crystal & symmetry & case & method & remark & result \\
\hline
YGe(010)/CaBr$_2$(010) stack & - & - & r2SCAN+rVV10 & this method failed a lab check: work of separation & work of separation (WoS) 0.745 J/m2 \\
rhombohedral AlBiO$_3$ & No. 161 & at T = 300 K & r²SCAN & - & ω at 50% κ$_{ph}$ accumulation 54 1/cm; ω at 90% κ$_{ph}$ accumulation 301 1/cm \\